First-principles data

cubic perovskite BaBiO3 by LAK => unit cell volume 86.23 Å³, number of formula units Z 1, volume per atom 17.25 Å³
monoclinic AgHgSbSe2 (P2_1/m, monoclinic) by r2SCAN+rVV10 => unit cell volume (Z = 2) 284.2 Å³, volume per atom 28.42 Å³
Cu2ZnSnSe4 (I-42m) by PBE+D3(BJ) => unit cell volume (16 atoms) 369.7 Å³
tetragonal HoNiSi4 (I4/mcm, tetragonal) by DFT (PBE) => unit cell volume 398.6 Å³, number of atoms in the cell 24, volume per atom 16.61 Å³
orthorhombic CoNi4PdPt2 (Pmmm, orthorhombic) by EAM (force field) => unit cell volume (Z = 1) 97.39 Å³
tetragonal Ba2S6Th (P4_2/nmc, tetragonal) by PET-OMat-S (machine-learned potential) => unit cell volume (Z = 2) 498.7 Å³
cubic Cs3FO4S (P-43m, cubic) by SevenNet-l3i5 (machine-learned potential) => unit cell volume 217.5 Å³, number of formula units Z 1
monoclinic La2O7Ti2 (P2_1, monoclinic) by r2SCAN+U => unit cell volume (Z = 4) 561.0 Å³
K3NpO4(O2) (P21/c) by DFT (r2SCAN) => unit cell volume (40 atoms) 727.2 Å³
orthorhombic In4Mg3 (Cmmm, orthorhombic) by r2SCAN+rVV10 => unit cell volume 639.2 Å³, number of formula units Z 4, volume per atom 22.83 Å³
rhombohedral B5N2P2Sb (R3m, rhombohedral) by N12 (remark: doubtful: it relaxed to a cell whose proportions differ from the given one's by over 8%) => unit cell volume (hexagonal axes, 30 atoms) 303.8 Å³
AlB2-type B2V by DFT (PBEsol) => unit cell volume 23.03 Å³, number of atoms in the cell 3